DFT (r2SCAN) predicts that Ce<sub>2</sub>CuScS<sub>5</sub> (No. 36) has a hull distance of 4 meV/atom, a cohesive energy of the solid of 5.43 eV per atom and a crystallographic density D<sub>x</sub> of 4.90 g/cm^3.
r2SCAN+U+rVV10 predicts that CsMn<sub>2</sub>Br<sub>6</sub> (No. 12) has a hull distance of 81 meV/atom and a crystallographic density D<sub>x</sub> of 3.73 g/cm^3.